At the r2SCAN meta-GGA level, orthorhombic Ga₃TaV₄ (Immm, #71) shows an electric field gradient (EFG) Vzz at tantalum nuclei of -18.1 ×10²¹ V/m², an electric field gradient asymmetry η at the tantalum nucleus of 0.95, an absolute value of eQV_zz/h at the tantalum nucleus of 1386 MHz and a highest ν_NQR(Ta) of 268 MHz.